First-principles data

monoclinic bismuth tin fluoride (BiSnF<sub>5</sub>) (P2<sub>1</sub>/c, no. 14) / r2SCAN+rVV10 / calculated electronic band gap 3.34 eV
triclinic rubidium silver niobium chloride (RbAg<sub>2</sub>NbCl<sub>8</sub>) (P-1, no. 2) / HSE06 / calculated electronic band gap 1.04 eV